Computed values

compound, symmetry, system, method, remark, result
Na2Pb3I8, "C2/m, no. 12", -, r2SCAN+rVV10, -, field gradient Vzz (Na) 0.22 ×10²¹ V/m²; field gradient's asymmetry (Na) 0.13; quadrupole coupling size (Na) 0.562 MHz; highest NQR line (Na) 0.282 MHz
wurtzite GaSb, "P6_3mc, no. 186", native Ga interstitial (Ga_i), hybrid DFT (HSE06), further charges may be stable, transition level above valence band (+1/0) 0.74 eV; transition level below conduction band (+1/0) 0.00 eV
Pt4Cu, R-3m, -, MEAM (force field), -, lowest optical phonon at the zone centre (negative if imaginary) 45.75 cm⁻¹
BaZn(CO3)F2, "P6_3/m, no. 176", K substituting for Ba (KBa), r2SCAN with HSE06 band edges, further charges may be stable, transition level above valence band (0/-1) 1.39 eV; transition level below conduction band (0/-1) 5.75 eV
Ta3B8, "P6/mmm, no. 191", spin-orbit: if heavy, "the Boltzmann equation for a metal (on r2SCAN's electron-phonon coupling, with PBEsol's spin-orbit correction)", -, "phonon-limited resistivity at 300 K 20.19 μΩ cm; phonon-limited resistivity at 300 K along the best direction in r2SCAN, with any correction for spin-orbit coupling 14.05 μΩ cm; ratio of the highest to the lowest resistivity by direction in r2SCAN, with any correction for spin-orbit coupling 1.84; mean free path of electrons at 300 K in r2SCAN, with any correction for spin-orbit coupling 7.9 nm; Drude lifetime of the electrons at 300 K in r2SCAN, with any correction for spin-orbit coupling 11.8 fs; resistivity at 300 K of a square wire 8 nm wide in r2SCAN, with any correction for spin-orbit coupling 21.5 μΩ cm"
PtCd, "P4/mmm, no. 123", -, DFT (r2SCAN), -, volume 17.0 Å³/atom
Ru2Si3, Pbcn, holes, r2SCAN with spin–orbit coupling, "The undoped crystal's own electrons and holes change the coefficient by 10 μV/K or more up to 10¹⁸ per cm³ at 900 K, and the second set's often at heavier doping and lower temperature too. Those values hang on the gap, and on giving electrons and holes the same relaxation time. HSE06 gives these bands a gap of 1.08 eV", Seebeck coefficient at 900 K (doping 1e+18 per cm³) 278 μV/K; Seebeck coefficient at 900 K (doping 1e+19 per cm³) 305 μV/K; Seebeck coefficient at 900 K (doping 1e+20 per cm³) 144 μV/K; Seebeck coefficient at 900 K (doping 1e+21 per cm³) 60 μV/K
laurionite-type Sr(OH)I, -, n-type conduction, HSE06 with spin–orbit coupling, -, "highest power factor over relaxation time (with a coefficient of at least 100 microvolt per K, 900 K) 12 ×10¹⁰ W/(m K² s)"
Ca6As2PI3, "C2/m, no. 12", -, r2SCAN+rVV10 shifted to the HSE06 gap, -, calculated onset above band gap 0.35 eV; onset of direct absorption at 10 per μm 2.91 eV; direct absorption at 589 nm 0.00 per μm; efficiency of an ideal solar cell 0.5 μm thick by direct absorption 9.1 %
Ba2TiOF6, Cc, interstitial H, r2SCAN with HSE06 band edges, further charges may be stable, zero phonon line (hole capture at charge 0) 4.00 eV; relaxation energy (hole capture at charge 0) 1.29 eV; mean phonon energy (hole capture at charge 0) 80 meV; lower bound on the Huang Rhys factor (hole capture at charge 0) 16.2; classical barrier to nonradiative capture (hole capture at charge 0) 1.42 eV; emission peak if radiative (hole capture at charge 0) 2.71 eV
AgAt(110) slab, "F-43m, no. 216", 11.7 Å thin film, DFT-PBEsol, "doubtful: the cells may differ in a second way, such as a distortion that only some of them made, so their differences needn't come from the stated change", surface electron affinity 4.67 eV
CaYCu4, "Immm, no. 71", -, DFT (r2SCAN), -, nearest neighbours (Cu–Cu) 2.41 Å; nearest neighbours (Ca–Cu) 3.00 Å; nearest neighbours (Y–Cu) 3.01 Å